First-principles data

According to r2SCAN+rVV10 with HSE06 band edges, interstitial F in VOF3 (P21/c) has a transition level above valence band (+1/0) of 2.39 eV, a transition level below conduction band (+1/0) of 3.01 eV, a transition level above valence band (0/-1) of 3.11 eV and a transition level below conduction band (0/-1) of 2.29 eV.

According to r2SCAN+rVV10 with HSE06 band edges, V_Al in Ba₂CaAl₂As₄ (barium calcium aluminum arsenide) (C2/m) (remark: further charges may be stable) has a transition level above valence band (0/-1) of 0.04 eV, a transition level below conduction band (0/-1) of 0.80 eV, a transition level above valence band (-1/-2) of 0.82 eV and a transition level below conduction band (-1/-2) of 0.01 eV.

At the r2SCAN with HSE06 band edges level, Hᵢ in scheelite-type KIO₄ shows a transition level above valence band (+1/0) of 2.79 eV, a transition level below conduction band (+1/0) of 1.65 eV, a transition level above valence band (0/-1) of 2.85 eV and a transition level below conduction band (0/-1) of 1.59 eV.

According to DD-RSH-CAM, Li_Zn in Cd₄ZnSe₅ (cadmium zinc selenide) (R3m) (remark: further charges may be stable) has a transition level above valence band (+1/-1) of 0.45 eV and a transition level below conduction band (+1/-1) of 1.63 eV.

According to DD-RSH-CAM, Nb_Ag in Ag₃NbS₄ (silver niobium sulfide) (P-43m) has a transition level above valence band (+1/0) of 1.25 eV, a transition level below conduction band (+1/0) of 2.15 eV, a transition level above valence band (0/-1) of 2.85 eV and a transition level below conduction band (0/-1) of 0.55 eV.

At the r2SCAN with HSE06 band edges level, Y on Sc's site in YScO2Se (P21/m) shows a transition level above valence band (+1/0) of 0.03 eV and a transition level below conduction band (+1/0) of 3.22 eV.

At the DD-RSH-CAM level, N_Se in CuBeGaSe₃ (copper beryllium gallium selenide) (Cm) (2a (0.18, 0, 0.41)) shows a transition level above valence band (0/-1) of 0.12 eV and a transition level below conduction band (0/-1) of 2.22 eV.

At the r2SCAN+rVV10 with HSE06 band edges level, Zr on Ac's site in Ac3Si2S8I (C2/c) (site 8f at 0.2 0.38 0.68) shows a transition level above valence band (+1/0) of 2.06 eV, a transition level below conduction band (+1/0) of 1.95 eV, a transition level above valence band (0/-1) of 3.15 eV and a transition level below conduction band (0/-1) of 0.86 eV.